First-principles data

Within DFT (r2SCAN), CaNi$_{3}$Mn$_{4}$O$_{12}$ (space group R3) is found to have a maximum local moment m$_{max}$ of 2.49 μB, a net magnetization of 0.36 T and an energy gain of the FM state over the most stable alternative spin configuration of -83 meV per magnetic atom. Within DFT (r2SCAN), EuWC$_{2}$ (space group Pnma) is found to have a ρ$_{calc}$ of 10.68 g cm⁻³, an E$_{coh}$ per atom of 6.45 eV atom⁻¹ and a density of states at the Fermi energy of 0.47 per eV per atom. Cu$_{2}$SiSe$_{3}$ (space group Cc) was studied in DFT (r2SCAN), where its net magnetization equals 0.00 μB per atom. RuIr$_{2}$Zn (space group P6$_{3}$/mmc) (ISPIN = 1) was studied in DFT-PBE, where its formation energy from the elements equals -0.08 eV atom⁻¹. Mn$_{6}$Au$_{2}$Sn (space group Fmmm) was studied in DFT (r2SCAN), where its ρ$_{calc}$ equals 9.68 g cm⁻³, its energy relative to competing phases equals 88 meV/atom, its E$_{coh}$ per atom equals 3.44 eV atom⁻¹ and its density of states at the Fermi energy equals 0.57 per eV per atom. TiW$_{2}$Al (space group P4/mmm) was studied in DFT-PBEsol, where its lowest Γ-point phonon frequency excluding acoustic modes (imaginary reported as negative) equals 130.1 cm⁻¹, its ρ$_{ph}$(300 K) in the ab plane equals 38.48 micro-ohm cm, its e-ph resistivity at room temperature (I ∥ c) equals 8.450 micro-ohm cm, its electron-phonon coupling constant λ equals 0.395 and its electron MFP at room temperature equals 5.602 nm. Within DFT (r2SCAN), BaGaSnH (space group P3m1) is found to have a ρ$_{calc}$ of 5.59 g cm⁻³, an energy relative to competing phases of -16 meV/atom and an E$_{coh}$ per atom of 3.24 eV atom⁻¹. Within DFT (r2SCAN), Ni3P (space group I-4) is found to have a formation energy from the elements of -0.44 eV atom⁻¹. Experimentally, it has a formation enthalpy of -50.2 kcal/mol (298 K). Within r2SCAN+rVV10, P2TeO7 (space group P-1) is found to have an average volume per atom of 12.5 Å3/atom. CuMg(CO3)2 (space group P-1) was studied in DFT (r2SCAN), where its G-modulus equals 59 GPa and its modulus of elasticity equals 150 GPa. Li$_{2}$SiTeO$_{6}$ (space group Pnn2) was studied in DFT (r2SCAN), where its ρ$_{calc}$ equals 4.74 g cm⁻³, its energy relative to competing phases equals 48 meV/atom and its E$_{coh}$ per atom equals 4.75 eV atom⁻¹. Within DFT (r2SCAN), Zn$_{2}$VO$_{3}$(IO$_{4}$) (space group Pc) is found to have a net magnetization of 0.00 μB per atom. Within r2SCAN+U+rVV10, Ag$_{2}$CuV$_{2}$F$_{14}$ (space group P2$_{1}$) is found to have a computed energy band gap of 1.06 eV. Within hybrid DFT (HSE06), BiGeAsO$_{6}$ (space group R3) is found to have an average volume per atom of 12.7 Å3/atom. Within r2SCAN+rVV10, strontium hexafluorophosphate (Sr(PF$_{6}$)$_{2}$) (space group P$\bar{4}$m2) is found to have a formation energy from the elements of -3.15 eV atom⁻¹. SrMgSbH (space group P3m1) was studied in DFT (r2SCAN), where its static dielectric constant ε$_{0}$ equals 16.8. Within DFT-PBE, AgMn2Te4 (space group Fd-3m) is found to have a maximum local moment m$_{max}$ of 3.59 μB, a net magnetization of 0.42 T, an absolute value of the spin polarization at E$_{F}$ of 83 % and an energy gain of the FM state over the most stable alternative spin configuration of 20 meV per magnetic atom. Sc$_{3}$Mg$_{5}$ (space group Im$\bar{3}$m) was studied in DFT (r2SCAN), where its ρ$_{calc}$ equals 2.30 g cm⁻³, its energy relative to competing phases equals 1 meV/atom, its E$_{coh}$ per atom equals 2.61 eV atom⁻¹ and its density of states at the Fermi energy equals 0.66 per eV per atom. Within r2SCAN+rVV10, MgZn$_{2}$S$_{3}$ (space group Cmc2$_{1}$) is found to have an average volume per atom of 20.4 Å3/atom. Sn4Ge7Si (space group P3m1) (+1.6% biaxial strain in the (0001) plane) was studied in optB88-vdW, where its computed energy band gap equals 0.00 eV. ZnIn2Te4 (space group I-42m) was studied in r2SCAN+rVV10 with independent particles and r2SCAN+rVV10's gap, where absorption reaches 1 per μm, where its photon energy at α = 1 × 10⁴ cm⁻¹ equals 1.23 eV. Within r2SCAN+rVV10, Na$_{2}$Tb$_{2}$ThCl$_{12}$ (space group P1) (remark: 4f moments left out) is found to have a net magnetization of 0.00 μB per atom. Within DFT (r2SCAN), Li$_{5}$HgBi (space group R3m) is found to have a formation energy from the elements of -0.46 eV atom⁻¹. Within DFT (LDA), Nb$_{2}$CP (space group Pmc2$_{1}$) (under 4.5 GPa) is found to have a density of states within about 0.2 eV of the Fermi energy of 0.542 states/eV per atom.